DFT results

We ran r2SCAN+U on Ba<sub>3</sub>Fe<sub>2</sub>Ge<sub>4</sub>O<sub>14</sub> (C2, no. 5) and found that its K/μ is 2.55, its longitudinal wave speed c<sub>L</sub> is 5.17 km/s, its S-wave velocity V<sub>S</sub> is 2.62 km/s, its average acoustic velocity is 2.94 km/s, its Θ<sub>D</sub> is 359 K and its minimum lattice thermal conductivity κ<sub>min</sub> is 0.97 W/mK.
When Ti<sub>3</sub>Pt<sub>4</sub>Bi<sub>4</sub> (I-42m, no. 121) is calculated with r²SCAN, the K/μ is 2.98, the longitudinal wave speed c<sub>L</sub> is 3.81 km/s, the S-wave velocity V<sub>S</sub> is 1.83 km/s, the average acoustic velocity is 2.06 km/s, the Θ<sub>D</sub> is 216 K and the minimum lattice thermal conductivity κ<sub>min</sub> is 0.52 W/mK.
We ran r²SCAN on TiRhZn<sub>2</sub> (Pmmn, no. 59) (remark: metallic, and in good metals electrons carry most of the heat) and found that its K/μ is 2.45, its longitudinal wave speed c<sub>L</sub> is 5.37 km/s, its S-wave velocity V<sub>S</sub> is 2.76 km/s, its average acoustic velocity is 3.09 km/s, its Θ<sub>D</sub> is 380 K and its minimum lattice thermal conductivity κ<sub>min</sub> is 1.0 W/mK.
We ran r²SCAN on Y<sub>3</sub>IrPd<sub>2</sub>In<sub>3</sub> (P-62m, no. 189) (remark: metallic, and in good metals electrons carry most of the heat) and found that its K/μ is 3.77, its longitudinal wave speed c<sub>L</sub> is 3.97 km/s, its S-wave velocity V<sub>S</sub> is 1.76 km/s, its average acoustic velocity is 1.98 km/s, its Θ<sub>D</sub> is 212 K and its minimum lattice thermal conductivity κ<sub>min</sub> is 0.53 W/mK.
When Dy<sub>2</sub>NiAs<sub>2</sub> (P6<sub>3</sub>/mmc, no. 194) is calculated with r²SCAN (remark: metallic, and in good metals electrons carry most of the heat), the K/μ is 1.88, the longitudinal wave speed c<sub>L</sub> is 4.53 km/s, the S-wave velocity V<sub>S</sub> is 2.53 km/s, the average acoustic velocity is 2.81 km/s, the Θ<sub>D</sub> is 306 K and the minimum lattice thermal conductivity κ<sub>min</sub> is 0.71 W/mK.
We ran r2SCAN+rVV10 on RbK2InBr4 (P2/m) and found that its K/μ is 2.37, its longitudinal wave speed c<sub>L</sub> is 2.88 km/s, its S-wave velocity V<sub>S</sub> is 1.49 km/s, its average acoustic velocity is 1.67 km/s, its Θ<sub>D</sub> is 150 K and its minimum lattice thermal conductivity κ<sub>min</sub> is 0.30 W/mK.
When ZnIn<sub>2</sub>Ga<sub>8</sub> (P4/mmm, no. 123) is calculated with r²SCAN (remark: metallic, and in good metals electrons carry most of the heat), the K/μ is 5.34, the longitudinal wave speed c<sub>L</sub> is 3.07 km/s, the S-wave velocity V<sub>S</sub> is 1.19 km/s, the average acoustic velocity is 1.35 km/s, the Θ<sub>D</sub> is 148 K and the minimum lattice thermal conductivity κ<sub>min</sub> is 0.41 W/mK.
When Ca2Cr2O7 (P-1) is calculated with r2SCAN+U, the K/μ is 1.98, the longitudinal wave speed c<sub>L</sub> is 6.26 km/s, the S-wave velocity V<sub>S</sub> is 3.44 km/s, the average acoustic velocity is 3.83 km/s, the Θ<sub>D</sub> is 487 K and the minimum lattice thermal conductivity κ<sub>min</sub> is 1.3 W/mK.
We ran r²SCAN on Ti<sub>2</sub>NbAlB<sub>8</sub> (P6/mmm, no. 191) (remark: metallic, and in good metals electrons carry most of the heat) and found that its K/μ is 1.27, its longitudinal wave speed c<sub>L</sub> is 10.2 km/s, its S-wave velocity V<sub>S</sub> is 6.35 km/s, its average acoustic velocity is 7.00 km/s, its Θ<sub>D</sub> is 1013 K and its minimum lattice thermal conductivity κ<sub>min</sub> is 3.0 W/mK.
We ran r2SCAN+U on K<sub>17</sub>Fe<sub>5</sub>O<sub>16</sub> (Cm, no. 8) and found that its K/μ is 2.11, its longitudinal wave speed c<sub>L</sub> is 5.16 km/s, its S-wave velocity V<sub>S</sub> is 2.78 km/s, its average acoustic velocity is 3.10 km/s, its Θ<sub>D</sub> is 350 K and its minimum lattice thermal conductivity κ<sub>min</sub> is 0.85 W/mK.
We ran r2SCAN+U on Mn<sub>5</sub>O<sub>8</sub> (C2/m, no. 12) and found that its K/μ is 2.60, its longitudinal wave speed c<sub>L</sub> is 6.97 km/s, its S-wave velocity V<sub>S</sub> is 3.52 km/s, its average acoustic velocity is 3.94 km/s, its Θ<sub>D</sub> is 536 K and its minimum lattice thermal conductivity κ<sub>min</sub> is 1.6 W/mK.
When CeCoSi2 (Cmcm) is calculated with r²SCAN (remark: metallic, and in good metals electrons carry most of the heat), the K/μ is 1.64, the longitudinal wave speed c<sub>L</sub> is 5.81 km/s, the S-wave velocity V<sub>S</sub> is 3.37 km/s, the average acoustic velocity is 3.74 km/s, the Θ<sub>D</sub> is 436 K and the minimum lattice thermal conductivity κ<sub>min</sub> is 1.1 W/mK.